Simulation summary

ZnRh2O5 (P-1) by r2SCAN => density 6.33 g/cm³, energy above competing phases 118 meV/atom, cohesive energy 4.33 eV/atom
Ti3VAl2N2 (P-3m1), 0% unlike-species pairs, P-3m1 ordering by r2SCAN => density 4.518 g/cm³, mean distance to the nearest neighbour 2.235 Å, lattice constant a 2.953 Å, lattice constant c 26.92 Å
LuZr2N3 (P-3m1) by PBEsol => density 9.125 g/cm³, mean distance to the nearest neighbour 2.289 Å, lattice constant a 3.247 Å, lattice constant c 7.961 Å, mean distance from the Lu site to its 6 nearest neighbours 2.327 Å
C2/c FeSiO3 clinopyroxene by r2SCAN+U => density 3.93 g/cm³, energy above competing phases 3 meV/atom; vs expt.: FeSiO3 (orthoferrosilite, orthorhombic, Pbca): density 3.88 g/cm³
Hf0.5La0.39Si0.11O1.475N0.22 glass by r2SCAN+rVV10 (remark: a learned potential made the glass) => density 7.47 g/cm³
LiZnPS4 (I-4) by r2SCAN => density 2.72 g/cm³, energy above competing phases 20 meV/atom, cohesive energy 3.37 eV/atom
Cu2FeCl4 (I-42m) by HSE06 => density 3.265 g/cm³, mean distance to the nearest neighbour 2.334 Å, lattice constant a 5.501 Å, lattice constant c 10.92 Å, mean distance from the Cl site to its 3 nearest neighbours 2.345 Å
VWNiPt3 (Pmm2) by r2SCAN => density 17.17 g/cm³, energy above competing phases 2 meV/atom, cohesive energy 6.14 eV/atom, states at Fermi level 0.47 per eV per atom
VSn3S8 (P3m1) by r2SCAN+D3(BJ) => density 4.224 g/cm³, mean distance to the nearest neighbour 2.519 Å, lattice constant a 3.587 Å, mean distance from the V site to its 6 nearest neighbours 2.430 Å
Ag2WSe4 (I-42m) by vdW-DF-cx => density 6.56 g/cm³, energy above competing phases 135 meV/atom
CsKMoBr6 (F-43m) by PBEsol => density 4.358 g/cm³, mean distance to the nearest neighbour 2.786 Å, lattice constant a 10.44 Å, mean distance from the Mo site to its 6 nearest neighbours 2.526 Å
MnBe2Si (I-4m2) by r2SCAN => density 4.30 g/cm³, energy above competing phases -44 meV/atom, cohesive energy 4.12 eV/atom, states at Fermi level 0.16 per eV per atom
Ni2SiTe4 (C2/m) by r2SCAN+rVV10 => density 6.83 g/cm³, energy above competing phases 226 meV/atom, cohesive energy 3.54 eV/atom, states at Fermi level 0.51 per eV per atom
Na5InP6O18 (P1) by r2SCAN+rVV10 => density 3.02 g/cm³, cohesive energy 5.03 eV/atom
Ge12Si9S79 glass by r2SCAN+rVV10 (remark: a learned potential made the glass) => density 2.188 g/cm³, Young's modulus 9.723 GPa, mean coordination 2.420, mean bond length 2.153 Å, formation energy -0.252 eV/atom
(Nb2O5)0.527(TiO2)0.473 glass by r2SCAN+rVV10 (remark: a learned potential made the glass) => density 4.19 g/cm³